First-principles data

[r²SCAN] B2 YRh (Pm-3m), dilute Zr solute: zirconium heat of solution = -1.08 eV, solution enthalpy ΔH_sol of Zr at the solid solubility limit = 0.09 eV, change in supercell volume due to one Zr atom = -4.3 Å3, binding energy of the zirconium–vacancy complex = -0.08 eV
[r2SCAN and PBEsol+U] Cr4CuInS8 (F-43m) (remark: signs depend on the cell's orientation): piezoelectric stress coefficient e14 = 0.13 C/m²
[r²SCAN] BaBr2F8 (I-4): energy above hull (E_hull) = 0.0 meV/atom, cohesive energy = 2.93 eV/atom, density = 3.98 g/cm3
[r²SCAN] Ba5O15Sr2Ta3 (I4): Bader volume averaged over Ba sites = 23.1 Å3, Bader volume averaged over Sr sites = 15.7 Å3, Bader volume averaged over Ta sites = 9.2 Å3, Bader volume averaged over O sites = 14.4 Å3
[r²SCAN] GeInMn2 (I4mm): average DOS within approximately ±0.2 eV of the Fermi level = 0.455 states/eV per atom, average Fermi velocity = 6.318 10⁵ m/s, spin polarisation of the electronic states near the Fermi level = -10.58 %, highest spin magnetic moment among all atomic sites = 3.757 Bohr magnetons
[r²SCAN] Hf4Co3Ni (R-3m): μ_Ni = -0.51 Bohr magnetons
[r2SCAN+rVV10] Sc6SeTe2 (Pnma), (100) surface plane: surface energy γ = 1.01 J m-2
[r2SCAN with HSE06 band edges] Al10B12Ba8O41 (P-1), O_i center: zero-phonon line for hole capture in charge state -2 = 3.27 eV, reorganisation energy λ for hole capture by a centre of charge -2 = 1.32 eV, average vibrational quantum for hole capture by a center of charge -2 = 50 meV, lower limit on the Huang–Rhys factor for hole capture by a center of charge -2 = 26.3, classical NMP hole-capture barrier (initial charge state -2) = 0.72 eV, PL peak position for radiative hole capture by the -2 charge state = 1.95 eV
[r²SCAN] InPd6Zr (P4/mmm): G = 71.5 GPa, E = 188 GPa, transverse contraction ratio = 0.32, density = 11 g/cm3, bulk modulus of elasticity = 171 GPa, universal anisotropy = 0.35
[r2SCAN+rVV10 shifted to the HSE06 gap] AuInS2 (P21): long-wavelength index of refraction = 2.57, clamped-ion dielectric permittivity ε(∞) = 6.61, n(589 nm) = 2.79, static electronic birefringence = 0.154, birefringence at 589 nm = 0.223, optical absorption edge at 1 μm⁻¹ (direct transitions only) = 2.19 eV
[r2SCAN+rVV10] Rh(001) on a wolframite-structured MgWO4(010) substrate (remark: this method failed a lab check: a work of adhesion's change between two substrates): W_sep = 1.00 J m-2, work of adhesion (capped at twice the metal surface energy) = 1.00 J m-2, contact angle = 132 degrees
[r²SCAN] Al2Na2S3Se (C2): electron density-of-states effective mass = 0.29 m0, NC (300 K) = 4e+18 per cm³, energy difference between the first and second conduction bands = 0.32 eV, effective mass (holes) = 2.1 m0, hole DOS effective mass = 2.7 m0, effective density of states in the valence band at 300 K = 1.1e+20 per cm³
[r²SCAN] Ga2Hf4In5 (P2/m): ΔHf = -0.29 eV/atom
[HISS] BaPb2Rh3 (P6/mmm): average DOS within approximately ±0.4 eV of the Fermi level = 0.292 states/eV per atom
[r²SCAN] Hg3Na2S4 (Pbca): Bader volume averaged over Na sites = 9.8 Å3, Bader volume averaged over Hg sites = 25.4 Å3, Bader volume averaged over S sites = 30.2 Å3
[r2SCAN+U] F9MnTl3Zn2 (P-3m1): valence-band separation Ev1 − Ev2 within the VBM spin channel = 0.10 eV